Computed values

| Compound | Space group | Method | Result |
|---|---|---|---|
| TiSiO4 | F-43m | DFT (PBE) | unit cell volume (24 atoms) 500.8 Å³; volume per atom 20.87 Å³ |
| manganese dioxide (MnO2) | R-3m, rhombohedral | r2SCAN+rVV10 | cell volume V (hexagonal axes) 93.24 Å³; number of atoms in the cell 9; volume per atom 10.36 Å³ |